First-principles data

r²SCAN gives hexagonal SnAgTm (#189) (remark: 4f levels left out) an energy above hull of 21 meV/atom, a states at Fermi level of 0.13 per eV per atom, an unenhanced Sommerfeld coefficient of 0.93 mJ/(mol K²), a density of 9.61 g/cm³ and a formation energy with spin-orbit coupling of -0.599 eV/atom. r²SCAN predicts that hexagonal Co3GeSi2 (#191) has an energy above hull of 99 meV/atom, a cohesive energy of 4.82 eV/atom, a states at Fermi level of 0.29 per eV per atom, an unenhanced Sommerfeld coefficient of 4.08 mJ/(mol K²) and a density of 6.72 g/cm³. PBEsol+DMFT predicts that a (001)-oriented film of Ga2Ni8Sb (around 11 Å in thickness, indices relative to the ordered structure's axes, outermost Ni exchanged for Pt) has an electronic heat capacity coefficient γ of 30.99 mJ/(mol K²). r²SCAN predicts that tetragonal Ga6FeLa (#123) has an energy above hull of 16 meV/atom, a cohesive energy of 3.58 eV/atom, a states at Fermi level of 0.34 per eV per atom, an unenhanced Sommerfeld coefficient of 6.40 mJ/(mol K²) and a density of 6.87 g/cm³. PBEsol+DMFT predicts that tetragonal Al3Ni2Co3Ti2 (#99) (+1.5% strain applied along the [100] axis) has an electronic heat capacity coefficient γ of 25.28 mJ/(mol K²). r²SCAN predicts that tetragonal Ni12Mn3Zr (#123) has an energy above hull of 28 meV/atom, a cohesive energy of 4.69 eV/atom, a states at Fermi level of 0.44 per eV per atom, an unenhanced Sommerfeld coefficient of 16.5 mJ/(mol K²) and a density of 8.59 g/cm³. r²SCAN predicts that monoclinic TaHfMg2N4 (#10) has an energy above hull of 67 meV/atom, a cohesive energy of 6.07 eV/atom, a states at Fermi level of 0.20 per eV per atom, an unenhanced Sommerfeld coefficient of 3.76 mJ/(mol K²), a density of 8.96 g/cm³ and a formation energy with spin-orbit coupling of -1.452 eV/atom. r²SCAN gives tetragonal Pd6ScTe (#123) an energy above hull of 54 meV/atom, a cohesive energy of 4.39 eV/atom, a states at Fermi level of 0.50 per eV per atom, an unenhanced Sommerfeld coefficient of 9.44 mJ/(mol K²), a density of 10.4 g/cm³ and a formation energy with spin-orbit coupling of -0.521 eV/atom.